r²SCAN shifted to the HSE06 gap predicts that silica (SiO₂) (P6₅22, hexagonal) has a refractive index at long wavelengths of 1.38, an electronic permittivity of 1.92, a refractive index at 589 nm of 1.39, a birefringence at long wavelengths of 0.000, a birefringence at 589 nm of 0.000 and a Abbe number of 87. In experiments on SiO2 (amorphous), the refractive index is 1.45 (infrared). In experiments on SiO2 (quartz (amethyst), P3121), the size of the birefringence is 0.009 (single crystal). In experiments on SiO2 (α-quartz, P3121), the electronic permittivity is 2.4.
r²SCAN+U shifted to the HSE06 gap gives KO₇P₂V (P2₁/c, monoclinic) a refractive index at long wavelengths of 1.64, an electronic permittivity of 2.69, a refractive index at 589 nm of 1.66, a birefringence at long wavelengths of 0.052, a birefringence at 589 nm of 0.062 and a Abbe number of 37.
r²SCAN+rVV10 shifted to the HSE06 gap predicts that Ac₃Na₄PuS₈ (R3̄m, rhombohedral) has a refractive index at long wavelengths of 2.08, an electronic permittivity of 4.35, a refractive index at 589 nm of 2.15, a birefringence at long wavelengths of 0.112, a birefringence at 589 nm of 0.131 and an onset of direct absorption at 1 per μm of 3.05 eV.
r²SCAN+rVV10 shifted to the HSE06 gap predicts that Cl₁₉LiNb₆ (Pmma, orthorhombic) has a refractive index at long wavelengths of 2.34, an electronic permittivity of 5.46, a refractive index at 589 nm of 2.18, a birefringence at long wavelengths of 0.301, a birefringence at 589 nm of 0.174 and an onset of direct absorption at 1 per μm of 1.76 eV.
r²SCAN+rVV10 shifted to the HSE06 gap gives H₂MnS₂ (C2/m, monoclinic) a refractive index at long wavelengths of 2.98, an electronic permittivity of 8.87, a refractive index at 589 nm of 3.04, a birefringence at long wavelengths of 0.900, a birefringence at 589 nm of 1.067 and an onset of direct absorption at 1 per μm of 1.43 eV.
r²SCAN+U+rVV10 shifted to the HSE06 gap gives Cl₈FeP (Pbcm, orthorhombic) a refractive index at long wavelengths of 1.78, an electronic permittivity of 3.16, a refractive index at 589 nm of 1.83, a birefringence at long wavelengths of 0.048, a birefringence at 589 nm of 0.061 and a Abbe number of 20.
r²SCAN+rVV10 shifted to the HSE06 gap gives C10H4F2O2S (Pnma) a refractive index at long wavelengths of 1.83, an electronic permittivity of 3.33, a refractive index at 589 nm of 1.88, a birefringence at long wavelengths of 0.372, a birefringence at 589 nm of 0.422 and a Abbe number of 20.
r²SCAN shifted to the HSE06 gap gives CuLi₃O₁₂V₄ (C2, monoclinic) a refractive index at long wavelengths of 2.23, an electronic permittivity of 4.99, a refractive index at 589 nm of 3.15, a birefringence at long wavelengths of 0.385, a birefringence at 589 nm of 1.310 and an onset of direct absorption at 1 per μm of 1.97 eV.